When GaAl3N4 [Pm] is calculated with HSE06, the unit cell volume is 85.04 Å³, the number of atoms in the cell is 8 and the volume per atom is 10.63 Å³. We ran r²SCAN+rVV10 on Ag2WSe4 [I-42m] and found that its unit cell volume is 372.4 Å³ and its number of atoms in the cell is 14. When Au3CuBi2In2Sn [P3m1] is calculated with LDA, the unit cell volume is 211.7 Å³ and the number of formula units Z is 1. When GeSn5C2 [R3m] is calculated with PET-MAD-S 1.6 (machine-learned potential), the unit cell volume (hexagonal axes, 24 atoms) is 532.6 Å³ and the volume per atom is 22.19 Å³. We ran r²SCAN+U on Mn7(PO4)6 [P-1] and found that its unit cell volume is 429.6 Å³ and its number of atoms in the cell is 37. We ran r²SCAN+rVV10 on (PH4)(HI2) [Cm] and found that its unit cell volume is 346.4 Å³ and its number of formula units Z is 2. We ran WC on SiSn [F-43m] and found that its unit cell volume (8 atoms) is 215.7 Å³. We ran PBEsol on BaRh2B2 [I4/mmm] and found that its unit cell volume (10 atoms) is 169.7 Å³. We ran HSE06 on Pd2FeAu [P4/mmm] (remark: doubtful: it relaxed to a cell whose proportions differ from the given one's by over 8%) and found that its unit cell volume (Z = 1) is 61.01 Å³. When NbRu2Cu3Al2 [P3m1] is calculated with r²SCAN, the unit cell volume (8 atoms) is 113.4 Å³. We ran PBE on ScAlN2 [C2/m] and found that its unit cell volume is 161.2 Å³ and its number of formula units Z is 4. We ran PET-OMAD-S (machine-learned potential) on MgZnPb4Sn4Te10 [Pm] and found that its unit cell volume is 610.1 Å³ and its number of atoms in the cell is 20. We ran SG4 on In4Ga2Sb3As3 [P-4m2] and found that its unit cell volume (12 atoms) is 351.1 Å³. When AgHg2InSe2S2 [Fmm2] is calculated with r²SCAN, the unit cell volume is 863.5 Å³ and the number of formula units Z is 4. We ran PBEsol on KGaTe2 [I-42d] and found that its unit cell volume is 562.9 Å³ and its number of atoms in the cell is 16. We ran r²SCAN+U on CrTeO3F3 [R3] and found that its unit cell volume (hexagonal axes) is 288.5 Å³ and its number of atoms in the cell is 24.